{"formula": "LaZnNTe", "sg": "P63mc", "xc": "r2SCAN", "net magnetic moment per formula unit [μB]": 0.00}
{"formula": "Sr2CuFe2N3", "sg": "No. 15", "xc": "PBE", "net magnetic moment per formula unit [μB]": 0.00}
{"formula": "CaFe3O(PO4)3", "sg": "No. 11", "xc": "r2SCAN+U", "remark": "the magnetic order is undecided", "net magnetic moment per formula unit [μB]": 5.0}
{"formula": "LuCoC2", "sg": "No. 38", "xc": "r2SCAN0", "net magnetic moment per formula unit [μB]": 0.83}
{"formula": "KTbTe2", "sg": "No. 166", "xc": "r2SCAN+rVV10", "remark": "4f moments left out", "net magnetic moment per formula unit [μB]": 0.00}
{"formula": "Cu2NOF5", "sg": "No. 9", "xc": "r2SCAN+rVV10", "net magnetic moment per formula unit [μB]": 0.00}
{"formula": "Ni2VPO7", "sg": "Cm", "xc": "r2SCAN", "remark": "other calculations of this phase find no net moment", "net magnetic moment per formula unit [μB]": 4.00}
{"formula": "RbHgBi", "sg": "P63/mmc", "xc": "r2SCAN+rVV10", "net magnetic moment per formula unit [μB]": 0.00}
{"formula": "Zn2Al2O5", "sg": "No. 160", "xc": "r2SCAN", "net magnetic moment per formula unit [μB]": 0.00}
{"formula": "K2YNpTe4", "sg": "No. 10", "xc": "r2SCAN+rVV10", "net magnetic moment per formula unit [μB]": 0.00}
{"formula": "Ba2Y2Si2O9", "sg": "No. 14", "xc": "r2SCAN", "net magnetic moment per formula unit [μB]": 0.00}
{"formula": "low-temperature tetragonal La2NiO4", "xc": "HSE06", "net magnetic moment per formula unit [μB]": 0.00}